First-principles data

r2SCAN+rVV10 run on GaSnSb in P63/mmc finished: total magnetic moment per atom = 0.00 μB/atom
DFT (r2SCAN) run on Sr3Cu2IrO9 in P-3m1, #164 finished: total magnetic moment per atom = 0.00 μB/atom
r2SCAN+rVV10 run on NaCdAlF6 in P6322, #182 finished: total magnetic moment per atom = 0.00 μB/atom
r2SCAN+rVV10 run on Ga2PSe in P-3m1 finished: total magnetic moment per atom = 0.00 μB/atom
hybrid DFT (HSE06) run on Ag2Cr2TiSe6 in P-31m, #162 finished: total magnetic moment per atom = 0.55 μB/atom
DFT (r2SCAN) run on ScCo4Sn in F-43m, #216 finished: total magnetic moment per atom = 1.16 μB/atom
DFT (r2SCAN) run on K2PuZrS4 in P2/m, #10 finished: total magnetic moment per atom = 0.00 μB/atom
DFT (r2SCAN) run on CuGeAsS in Pca21, #29 finished: total magnetic moment per atom = 0.00 μB/atom
DFT (r2SCAN) run on ScMn3Co4Sb4 in P-43m finished: total magnetic moment per atom = 0.69 μB/atom
DFT (r2SCAN) run on Aurivillius-phase PbBi2Ta2O9 in Cmc21, #36 finished: total magnetic moment per atom = 0.00 μB/atom
r2SCAN+rVV10 run on Rb4Pt2AsP in Amm2, #38 finished: total magnetic moment per atom = 0.00 μB/atom
DFT (r2SCAN) run on CoPd4Ni3 in P3m1, (11-20) surface, 5.3 Å film finished: total magnetic moment per atom = 0.74 μB/atom
DFT (r2SCAN) run on GeSiO(PO4)2 in P1, #1 finished: total magnetic moment per atom = 0.00 μB/atom
DFT (r2SCAN) run on AgRhTe2 in R3m, #160 finished: total magnetic moment per atom = 0.00 μB/atom
DFT (r2SCAN) run on CrMnB3 in Cmcm, #63 (remark: the magnetic order is undecided) finished: total magnetic moment per atom = 0.00 μB/atom
DFT (r2SCAN) run on CdGa2Se2S2 in C2 finished: total magnetic moment per atom = 0.00 μB/atom
DFT (r2SCAN) run on Sc2NS in R-3m, #166 finished: total magnetic moment per atom = 0.00 μB/atom
HSEsol run on TiW2Co in Imm2 finished: total magnetic moment per atom = 0.42 μB/atom
DFT (r2SCAN) run on L12 FePd3 finished: total magnetic moment per atom = 1.11 μB/atom [experiment: saturation moment per atom 0.975 μB (Cu3Au type (L1_2))]
r2SCAN+U run on Sr3NpO6 in R-3, #148 finished: total magnetic moment per atom = 0.00 μB/atom
DFT (r2SCAN) run on Cr2AuC MAX phase finished: total magnetic moment per atom = 0.00 μB/atom
hybrid DFT (HSE06) run on CoNiRu6 in Cmmm, #65, at the lattice parameters of CoNiCu6 finished: total magnetic moment per atom = 0.96 μB/atom
DFT (r2SCAN) run on Nb5V2Si in I4/mcm, #140 finished: total magnetic moment per atom = 0.00 μB/atom
hybrid DFT (HSE06) run on CuNiGe3O8 in Cm, #8, (100) plane strained biaxially by -2.25% (remark: doubtful: two programs disagree under PBEsol) finished: total magnetic moment per atom = 0.23 μB/atom